1. C9H15NO8 (space group P21): HSE06 calculated Eg 4.33 eV
2. Mn3Pd2Pt3 (space group Cmmm): r²SCAN Mn–Pd nearest-neighbor distance 2.66 angstrom, Mn–Pt nearest-neighbor distance 2.72 angstrom, Pt–Pt nearest-neighbor distance 2.74 angstrom
3. Rb2Hg2Te2S (space group C2/m): r²SCAN+rVV10 distance to the convex hull 26 meV atom⁻¹, energy of cohesion 2.33 eV atom⁻¹, density 5.88 g/cm^3, formation energy with SOC -0.727 eV atom⁻¹
4. CaBe2Ge2-type HoIr2Si2 (001) surface, terminated by half a plane of Ho over Si: r²SCAN E_vac − EF 2.61 eV
5. Ba2PaN3 (space group C2/m): r²SCAN calculated minimum direct band gap 0.71 eV, calculated Eg^SOC 0.58 eV
6. Zr2TiO4 (space group Fmmm): PBEsol V/N 11.5 Å³/atom
7. NaNO (space group P21/c): r²SCAN elastic constant C44 19.0 GPa, elastic constant C55 14.8 GPa, elastic constant C66 33.6 GPa, elastic constant C15 -3.7 GPa, elastic constant C25 5.3 GPa, elastic constant C35 -3.2 GPa
8. PZT 50/50 (Pb2ZrTiO6) (space group R3m): r²SCAN Pb 6s PDOS per atom integrated over occupied states 1.8, barycentre of the filled part of the Pb 6s band referenced to the valence band edge Ev -5.52 eV, Pb 6p PDOS per atom integrated over occupied states 0.9, barycentre of the filled part of the Pb 6p band referenced to the valence band edge Ev -3.08 eV, Zr 4d PDOS per atom integrated over occupied states 1.8, barycentre of the filled part of the Zr 4d band referenced to the valence band edge Ev -3.42 eV